Computed values

At the vdW-DF level, TiPtRhZn (No. 119) shows a unit-cell volume of 121.9 Å³ and a number of formula units Z of 2.
At the r2SCAN level, Ac2CdTcO6 (No. 12) shows a unit cell volume of 286.8 Å³ and a number of atoms in the cell of 20.
According to r2SCAN, CsRbZn8Sb2Te6O32 (No. 3) has a volume of the unit cell of 659.5 Å³ and a number of formula units Z of 1.
At the r2SCAN level, DyTiSi (No. 129) shows a cell volume V of 123.1 Å³, a number of atoms in the cell of 6 and a volume per atom of 20.52 Å³.
According to MACE-MPA-0 (machine-learned potential), GeHf3O8 (No. 10) has a unit cell volume (24 atoms) of 287.8 Å³.
According to MACE-MPA-0 (machine-learned potential), TaV2Ge6 (C222) has a volume of the unit cell of 275.3 Å³ and a number of formula units Z of 2.
At the LDA level, CuSCO3F3 (R-3) shows a unit cell volume (hexagonal axes, 54 atoms) of 625.1 Å³.
According to AM05, lanthanum orthophosphate (LaPO4) (No. 14) has a conventional cell volume (24 atoms) of 306.7 Å³.
According to PET-OMat-S (machine-learned potential), MgZn2Hg2Te5 (No. 44) has a cell volume V of 666.9 Å³ and a number of formula units Z of 2.
At the PBEsol level, Mn5Si2Al (I4/mmm) shows a cell volume (Z = 2) of 177.0 Å³ and a volume per atom of 11.06 Å³.
At the LDA level, Ge2Bi2S5 (No. 164) shows a unit cell volume (Z = 1) of 196.7 Å³.
At the r2SCAN level, Ni2MnSi (Fm-3m) shows a volume of the conventional unit cell of 181.6 Å³ and a number of atoms in the cell of 16.
According to vdW-DF3-opt2, CTe (No. 198) has a unit cell volume of 157.6 Å³ and a number of atoms in the cell of 8.
At the r2SCAN level, Fe2Ni3Al (Cmmm) shows a volume of the conventional unit cell (12 atoms) of 136.3 Å³.
At the rev-vdW-DF2 level, ordered Sn0.8Ge0.2S0.4Se1.6 (No. 156) shows a cell volume V (15 atoms) of 372.7 Å³.
At the PW91 level, aluminum antimonide (AlSb) (No. 216) shows a cell volume V of 244.3 Å³ and a number of atoms in the cell of 8.
At the rev-vdW-DF2 level, GeS (Cmcm) shows a conventional cell volume of 161.5 Å³ and a number of formula units Z of 4.
At the PET-OMat-S+D3(BJ) (machine-learned potential) level, Cd3Zn2Te5 (No. 44) shows a unit-cell volume of 638.3 Å³ and a number of formula units Z of 2.
According to MACE-MPA-0 (machine-learned potential), CrPd3Au (No. 15) (remark: not the ground state) has a cell volume V of 315.2 Å³ and a number of formula units Z of 4.
At the HSE06 level, Zr3ScIn2Al2 (No. 107) shows a unit-cell volume of 328.0 Å³ and a number of atoms in the cell of 16.
At the SevenNet-l3i5 (machine-learned potential) level, Al4NAs3 (No. 38) shows a volume of the conventional unit cell of 312.5 Å³, a number of atoms in the cell of 16 and a volume per atom of 19.53 Å³.
According to r2SCAN, SrAg2SiS4 (No. 23) has a unit cell volume (Z = 2) of 352.0 Å³.
According to optB88-vdW, La2ScAlO6 (No. 148) has a cell volume V (hexagonal axes, 30 atoms) of 368.1 Å³.
At the GFN1-xTB (tight binding) level, ZrTi2VC4 (No. 47) shows a cell volume of 79.24 Å³ and a number of formula units Z of 1.
According to GAM, Na2PtS2 (No. 71) has a conventional cell volume of 207.4 Å³, a number of atoms in the cell of 10 and a volume per atom of 20.74 Å³.
At the r2SCAN level, Nb3Mo (No. 65) shows a unit cell volume of 138.8 Å³ and a number of formula units Z of 2.
According to r2SCAN, Ca2PdAl3 (Cm) has a unit cell volume of 260.6 Å³, a number of formula units Z of 2 and a volume per atom of 21.72 Å³.
According to MACE-MPA-0 (machine-learned potential), Si3Sn (No. 156) has a unit cell volume of 95.82 Å³ and a number of formula units Z of 1.
At the PBEsol level, Sr3HfSn2O9 (No. 123) shows a unit cell volume (Z = 1) of 203.0 Å³.
At the optB88-vdW level, aluminum (Al) (No. 229) shows a unit cell volume of 34.53 Å³ and a number of atoms in the cell of 2.
According to r2SCAN, ordered Ca2Zn0.5Cd0.5Si (No. 123) has a unit-cell volume (8 atoms) of 193.9 Å³ and a volume per atom of 24.23 Å³.
At the r2SCAN level, iron (Fe) (No. 225) (remark: doubtful) shows a unit cell volume (4 atoms) of 49.23 Å³.